Computed values

Calculations on CoScZr [Fmmm] with r²SCAN yield a volumetric mass density of 5.76 g/cm³, a formation energy ΔEcp relative to the most competing phases of 86 meV per atom, an E_coh of 4.96 eV per atom and a Fermi-level density of states of 0.64 per eV per atom.
Calculations on O₅TeTl₄ [I4/m] with r²SCAN+rVV10 yield a volumetric mass density of 9.52 g/cm³ and an E_coh of 3.60 eV per atom.
Calculations on Cr₂HgO₈Zn [Pm] with r²SCAN+rVV10 yield a volumetric mass density of 5.50 g/cm³, a formation energy ΔEcp relative to the most competing phases of 51 meV per atom and an E_coh of 4.26 eV per atom.
With PBEsol, we obtain for KScSe₂ [R-3m] a volumetric mass density of 3.98 g/cm³.